Calculated properties

amorphous HfSiO$_{4}$, Fe$_{\mathrm{i}}$ center, site-to-site average / HSE06 (remark: this method failed its lab check; a learned potential made the glass) / (2+/3+) CTL above the VBM: 0.79 eV / (2+/3+) CTL below the CBM: 5.15 eV / (+/2+) CTL above the VBM: 3.96 eV / (+/2+) CTL below the CBM: 1.98 eV / (0/+) CTL above the VBM: 5.10 eV / (0/+) CTL below the CBM: 0.84 eV
Ti5Ru [C2/m] / r2SCAN / calculated density: 5.83 g/cm³ / decomposition energy (negative if stable): 11 meV/atom / cohesive energy per atom: 5.23 eV per atom / density of states at the Fermi level: 0.91 per eV per atom
Li$_{3}$OBr antiperovskite / r2SCAN / a: 3.953 Å / calculated density: 3.139 g/cm³ / nearest-neighbor distance averaged over all atoms: 2.140 Å [expt.: a = 4.02 Å (antiperovskite)]
monoclinic Tl$_{2}$PbIn$_{2}$Cl$_{6}$ [C2/m, monoclinic] / r2SCAN+rVV10 / hull distance: 81 meV/atom / cohesive energy per atom: 3.05 eV per atom / calculated density: 4.84 g/cm³ / E$_{form}$ (SOC): -1.080 eV per atom
rock-salt AgBr [Fm-3m] / PET-OMAD, harmonic, on a structure that the potential relaxed and DFT didn't / ν$_{TO}$(Γ): 89.5 1/cm [expt.: zone-centre TO phonon = 79.63 cm⁻¹]
monoclinic Cs$_{3}$KAuI$_{2}$Cl [Pm, monoclinic], same cell size and shape as Cs$_{3}$RbAuI$_{2}$Cl / PBEsol / lowest zone-center optical phonon frequency (negative if imaginary): 22.80 1/cm / one-third of the trace of the high-frequency dielectric tensor: 3.013 / orientationally averaged refractive index in the long-wavelength limit: 1.736
tetragonal Mg$_{2}$SnO$_{4}$ [P4$_{1}$22, tetragonal] / r2SCAN / rigidity modulus: 75.1 GPa / Young's modulus E: 192 GPa / Poisson ratio: 0.28 / calculated density: 4.76 g/cm³ / B: 147 GPa / universal elastic anisotropy index: 0.48 [expt.: Mg2SnO4 (Fd-3m): density = 4.74 g/cm³]
YZrSn [P4/nmm] / r2SCAN / reflectance at 450 nm: 49 % / reflectance at 550 nm: 53 % / reflectance at 633 nm: 47 % / reflectance at 650 nm: 47 %
AsN2Se2 [C2/m] / r2SCAN+rVV10 / unscreened free-carrier plasma energy ħω_p: 2.98 eV / unscreened plasma energy (minimum over polarisation directions): 0.14 eV / first (lowest) plasmon energy: 7.84 eV / onset of interband transitions: 0.53 eV / solar-weighted absorptance of an optically thick sample: 68 % / T$_{lum}$ (film thickness 10 nm): 66 %
spinel MgIn$_{2}$S$_{4}$, Va$_{\mathrm{In}}$ center, at the allowed chemical potentials that minimize its formation energy / r2SCAN with HSE06 band edges (remark: further charges may be stable) / formation energy ΔE$_{f}$ with the Fermi level at the center of the bandgap: 3.03 eV
CuNCO [Cmcm] / rVV10 / m$_{h}$* (harmonic average over directions): 1.111 mₑ / Voigt–Reuss–Hill shear modulus: 11.59 GPa / aggregate Young's modulus Y (VRH): 29.66 GPa / isotropic Poisson ratio (VRH): 0.279
tetragonal Mn$_{2}$Ge [I4/mmm, tetragonal] / r2SCAN / reflectance at 450 nm: 49 % / reflectance at 550 nm: 53 % / reflectance at 633 nm: 56 % / reflectance at 650 nm: 56 %
PbZrF6 [Fm-3m] / r2SCAN shifted to the HSE06 gap / direct-transition absorption onset at α = 10 × 10⁴ cm⁻¹: 7.33 eV / optical absorption coefficient for vertical transitions at a wavelength of 589 nm: 0.00 per μm / ideal solar conversion efficiency of a 0.5 micron thick PV cell without phonon-assisted absorption: 0.0 %
P21212 As2SO6(001) on P42/mnm SnO2(101) / r2SCAN+rVV10 with HSE06 band edges / valence band lineup (film measured from the substrate): 1.02 eV / conduction band lineup (film measured from the substrate): 3.89 eV
Ti$_{5}$Al$_{2}$C$_{3}$ MAX phase, -1% uniaxial deformation along [11-20] / r2SCAN / mean atomic volume: 13.1 Å³/atom
tetragonal LiSr$_{2}$CuO$_{4}$ [P4/mmm, tetragonal] / PET-OMat-S+D3(BJ) (machine-learned potential) / mean atomic volume: 13.1 Å³/atom
tetragonal CuIn$_{2}$PSe$_{2}$ [I-4m2, tetragonal] / r2SCAN + SOC (remark: The undoped crystal's own electrons and holes change the coefficient by 10 μV/K or more up to 10¹⁸ per cm³ at 300 K, up to 10¹⁹ at 600 K and up to 10²⁰ at 900 K, and the second set's often at heavier doping and lower temperature too. Those values, of which some even have their sign reversed, hang on the gap, and on giving electrons and holes the same relaxation time. r2SCAN usually makes a gap too narrow) / a-axis Seebeck coefficient α$_{a}$ (undoped, T = 600 K): -91 μV K⁻¹ / a-axis Seebeck coefficient α$_{a}$ (undoped, T = 900 K): -70 μV K⁻¹ / Seebeck coefficient S$_{c}$ of the undoped material at 600 K: -119 μV K⁻¹ / Seebeck coefficient S$_{c}$ of the undoped material at 900 K: -110 μV K⁻¹
rhombohedral Tl$_{3}$Bi$_{3}$TiS$_{8}$ [R-3m, rhombohedral] / r2SCAN+rVV10 / distance between the nearest titanium and sulfur atoms: 2.49 Å / distance between the nearest bismuth and sulfur atoms: 2.79 Å / distance between the nearest thallium and sulfur atoms: 3.11 Å
triclinic Lu$_{3}$CuO$_{6}$ [P-1, triclinic] / r2SCAN / total (electronic + ionic) dielectric constant: 16.3
orthorhombic Y$_{2}$TiO$_{5}$ [Pnma, orthorhombic] / r2SCAN / mean atomic volume: 13.4 Å³/atom
P63/mmc MgMoN2(0001) on P4bm Ba2TiSi2O8(100) / r2SCAN+rVV10 / ideal work of separation (W$_{sep}$): 1.23 J m-2 / shortest distance across the interface: 1.87 Å / interface dipole: -0.08 eV
monoclinic Sr$_{3}$La$_{4}$O$_{9}$ [Cc, monoclinic] / r2SCAN / formation energy from the elements: -3.38 eV per atom
cubic YPdZnIn [F-43m, cubic] / r2SCAN / C$_{abs}$/V of a small sphere in water (400–700 nm): 22 μm²/μm³ / C$_{abs}$/V of a small sphere in water (700–1350 nm): 3.9 μm²/μm³
monoclinic LuNbO$_{4}$ (110)/hexagonal Na$_{3}$P (10-11) heterojunction / r2SCAN+rVV10 with HSE06 band edges / valence band lineup (film measured from the substrate): -3.44 eV / conduction band lineup (film measured from the substrate): 0.61 eV